DFT results

1. La4Zn2Ga in R-3m: PET-MAD-S 1.6 (machine-learned potential) unit cell volume (hexagonal axes, 21 atoms) 613.4 Å³
2. MgCd3Te4 in #38: r2SCAN unit cell volume 558.1 Å³, number of formula units Z 2
3. Fe5B2 in #65: r2SCAN unit cell volume (14 atoms) 136.1 Å³, volume per atom 9.720 Å³
4. chalcopyrite CuInS2: vdW-DF-cx unit cell volume 336.5 Å³, number of formula units Z 4
5. Na5BrCl4 in R-3m: r2SCAN unit cell volume (hexagonal axes) 686.4 Å³, number of atoms in the cell 30, volume per atom 22.88 Å³
6. rock-salt CeN: PBE0 unit cell volume 139.8 Å³, number of atoms in the cell 8
7. Ba4TiTa3O12 in P4/mmm: r2SCAN unit cell volume (20 atoms) 270.6 Å³
8. CaYCu2Ge2 in #164: r2SCAN unit cell volume (Z = 1) 119.6 Å³
9. Nd3Lu4Mg13 in P4/mmm: r2SCAN unit cell volume 511.6 Å³, number of formula units Z 1
10. IrSi29N40 in #1: r2SCAN unit cell volume (Z = 1) 733.6 Å³, volume per atom 10.48 Å³
11. ScBr3 in #167: r2SCAN unit cell volume (hexagonal axes) 700.3 Å³, number of atoms in the cell 24
12. MgAl2Si2 in #164: r2SCAN unit cell volume (5 atoms) 95.00 Å³, volume per atom 19.00 Å³
13. Nb2MoS2Se4 in #156: vdW-DF2 unit cell volume (9 atoms) 214.4 Å³
14. NiFe in Fd-3m: PBEsol unit cell volume (Z = 16) 346.2 Å³
15. ReNi2 in #63: PBEsol unit cell volume (12 atoms) 140.0 Å³
16. Pd10Pb2BiSb in #139: r2SCAN unit cell volume (28 atoms) 510.7 Å³
17. Al2AsSb in #160: PBE unit cell volume (hexagonal axes) 321.0 Å³, number of formula units Z 3
18. TiO2 in #12: PBEsol unit cell volume 566.9 Å³, number of formula units Z 16
19. HfZr3 in #44: PBE unit cell volume (8 atoms) 185.3 Å³
20. GeSn2N4 in #6: PBE unit cell volume 217.3 Å³, number of atoms in the cell 14, volume per atom 15.52 Å³
21. Hf2ZrNi2Pd2As4 in #42: r2SCAN+rVV10 unit cell volume 813.0 Å³, number of atoms in the cell 44
22. Ni2CuSn in Fm-3m: PBEsol unit cell volume (Z = 4) 207.7 Å³
23. Ti6Si2C in P-62m: MACE-MPA-0 (machine-learned potential) unit cell volume (Z = 1) 126.6 Å³, volume per atom 14.07 Å³
24. thiospinel CuCr2S4: SevenNet-0 (machine-learned potential) unit cell volume 956.6 Å³, number of atoms in the cell 56, volume per atom 17.08 Å³
25. Al5In3Ga4As12 in P1: PBE unit cell volume (24 atoms) 598.4 Å³
26. rutile-type MnF2: PBE unit cell volume (6 atoms) 81.63 Å³, volume per atom 13.61 Å³
27. SiBPO6 in #43: PBE unit cell volume 888.5 Å³, number of formula units Z 8
28. Cd2SeTe in #160: bond-order (force field) unit cell volume (hexagonal axes) 367.9 Å³, number of atoms in the cell 12
29. SrMgZn4P4 in P2/m: r2SCAN unit cell volume 189.7 Å³, number of atoms in the cell 10, volume per atom 18.97 Å³
30. wurtzite CdSe in #186: r2SCAN unit cell volume (Z = 2) 115.7 Å³
31. AlIn3N2PAs in Pm: r2SCAN unit cell volume 153.5 Å³, number of atoms in the cell 8, volume per atom 19.19 Å³
32. YLuK2F8 in #123: SevenNet-0 (machine-learned potential) unit cell volume 366.9 Å³, number of formula units Z 2